| Compound | Space group | Case | expt. | Functional | Remark | Result |
|---|---|---|---|---|---|---|
| La3In2Al4 intermetallic | C2/m, monoclinic | - | - | r2SCAN | metallic, and in good metals electrons carry most of the heat | K/μ 1.34; longitudinal sound velocity 4.87 km s⁻¹; transverse elastic wave velocity vt 2.98 km s⁻¹; mean sound velocity vm 3.29 km s⁻¹; Debye temperature 327 K; glass limit of κ_lat 0.67 W/m·K |
| niobium vanadium oxide (NbV3O10) | P-4m2, tetragonal | valence-band holes | - | HSE06+SOC | - | Seebeck coefficient S at T = 900 K and doping concentration 1e+18 cm⁻³ 740 μV/K; Seebeck coefficient S at T = 900 K and doping concentration 1e+19 cm⁻³ 542 μV/K; Seebeck coefficient S at T = 900 K and doping concentration 1e+20 cm⁻³ 345 μV/K; Seebeck coefficient S at T = 900 K and doping concentration 1e+21 cm⁻³ 160 μV/K |
| cubic Y2O3 | Ia-3, cubic | Si_{Y}–Si_{Y} pair | - | HSE06 | the host may rearrange around Si_Y–Si_Y(-2) | binding energy Eb for Si_{Y}^{1-} + Si_{Y}^{1-} ⇌ (Si_{Y}–Si_{Y})^{2-} (> 0 is attractive) 0.68 eV |
| KTlSeO3 | P-3m1, trigonal | - | - | r²SCAN shifted to the HSE06 gap | - | direct absorption onset at α = 1 μm⁻¹ 4.20 eV; computed absorption onset relative to the band gap 0.04 eV; direct absorption onset at α = 10 μm⁻¹ 4.93 eV; α_direct at λ = 589 nm 0.00 per μm; photovoltaic efficiency limit of a 0.5 μm film from direct optical transitions 0.0 % |
| Tl2AgCuBr6 | P21/c | - | - | r²SCAN+U+rVV10 | - | ΔHf -0.61 eV atom⁻¹ |
| RuIrZn6 intermetallic | Pmm2, orthorhombic | - | - | r2SCAN | elastically unstable | density 10.5 g cm⁻³ |
| CsPmSiO4 | P21/m | - | - | r2SCAN | - | conduction-band density-of-states effective mass 0.53 mₑ; effective density of states for electrons at room temperature 9.7e+18 cm⁻³; E_CB2 − E_CB1 0.47 eV; effective mass of holes 8.8 mₑ; valence band DOS mass 9.2 mₑ; effective density of states at the valence band edge at room temperature 7e+20 cm⁻³ |
| Ti3W(PO4)6 | R3 | Ti vacancy, site 3a at 0 0 0.22 | - | r²SCAN with HSE06 band edges | further charges may be stable | transition level ε(3-/4-) measured from the VBM 2.48 eV; transition level ε(3-/4-) measured down from the CBM 1.45 eV |
| gamma-Li3PS4 | - | - | - | GW (G₀W₀@r²SCAN) | - | computed minimum vertical gap between the valence and conduction bands 4.96 eV; QP renormalization factor Z_VBM 0.78; quasiparticle renormalization factor Z at the CBM 0.81 |
| SrHfO3 | R-3 | - | - | r2SCAN | - | principal component of the electric field gradient at the strontium site 1.00 ×10²¹ V/m²; asymmetry parameter η of the Sr EFG tensor 0.00; abs(CQ) for Sr 7.41 MHz; highest-frequency Sr NQR line 1.24 MHz; principal component of the electric field gradient at the hafnium site 3.71 ×10²¹ V/m²; asymmetry parameter η of the Hf EFG tensor 0.00 |
| K2CdP2O7 | C2/c | - | - | r²SCAN+SOC | - | spin splitting ΔEVB 0.00 meV; valence-band spin-splitting strength αv 0.00 eV Å; conduction-band spin splitting Δc 0.00 meV; conduction-band spin-splitting constant α 0.00 eV Å |
| CO2 | I-4m2, tetragonal | - | CO2 (dry ice, Pa-3): density = 1560 kg/m³ | r2SCAN | - | density 3.056 g cm⁻³; average distance from each atom to its closest neighbor 1.389 Å; unit-cell parameter a 7.036 Å; c 3.864 Å; average C-site bond length (4 nearest neighbors) 1.390 Å |
| Ba2Mn3Sb2O2 | I4/mmm, tetragonal | - | - | r2SCAN | - | nearest-neighbour Mn–O distance 2.17 Å; nearest-neighbour Mn–Sb distance 2.73 Å; nearest-neighbour Ba–O distance 2.77 Å |
| yttrium vanadium oxide (YVO4) | I4_1/amd, tetragonal | H_{i}, under the most favorable growth conditions for the defect | - | r²SCAN with HSE06 band edges | - | energy of formation for net charge +1 with the electron chemical potential at the VBM -2.07 eV; energy of formation for net charge 0 with the electron chemical potential at the VBM 1.44 eV; energy of formation for net charge -1 with the electron chemical potential at the VBM 6.45 eV |
| film of body-centered cubic W(100) on orthorhombic Cu3Sn(001), lattice match 2 | - | - | - | r²SCAN+rVV10 | - | work of separation (WoS) 3.97 J/m²; shortest distance across the interface 2.51 Å; Φ(W) − Φ(Cu3Sn) -0.223 eV |
| PbInNpCl6 | P-31c | - | - | r²SCAN+rVV10 | - | net magnetization 0.16 T |
| BiSbAs2 | Pm, monoclinic | Va_{As}^{0} (next to 2 Bi and 4 Sb), 32-atom supercell | - | HSE06 | - | density of electronic states g(E) within roughly 0.4 eV on either side of the Fermi level 0.172 states/eV per atom |
| amorphous SiO2-SrO-MgO (40 mol% SrO and 8 mol% MgO, balance SiO2) | - | - | - | r2SCAN | a learned potential made the glass | εs 8.348 |
| orthorhombic PbO(100)/tetragonal AgInS2(101) junction | - | - | - | r²SCAN+rVV10 with HSE06 band edges | - | VBM of PbO relative to AgInS2 0.19 eV; CBM of PbO relative to AgInS2 1.64 eV |
| Zr3Te2Se | R32 | - | - | PBEsol | - | lowest optical phonon frequency at Γ (imaginary shown as negative) 112.5 1/cm |
| Nb2TaSiGe5 | C2, monoclinic | -2.4% (001) biaxial strain | - | r2SCAN | - | unit-cell parameter a 4.827 Å; lattice parameter b 8.359 Å; c 6.790 Å; density 9.188 g cm⁻³; average distance from each atom to its closest neighbor 2.632 Å; minimum first-shell distance around Nb 2.639 Å |
| VRu2Ir intermetallic | P1, triclinic | - | - | r2SCAN | - | incompressibility 316 GPa |
| Ti3Mn2Pd intermetallic | P4/mmm, tetragonal | - | - | r2SCAN | - | principal component of the electric field gradient at the manganese site 2.06 ×10²¹ V/m²; asymmetry parameter η of the Mn EFG tensor 0.00; abs(CQ) for Mn 16.4 MHz; highest-frequency Mn NQR line 4.93 MHz; principal component of the electric field gradient at the palladium site -8.07 ×10²¹ V/m²; asymmetry parameter η of the Pd EFG tensor 0.00 |
| strontium zinc oxide (Sr2Zn3O5) | Immm, orthorhombic | - | - | r2SCAN | - | E above hull 82 meV/atom; atomization energy per atom 4.32 eV atom⁻¹; density 5.80 g cm⁻³ |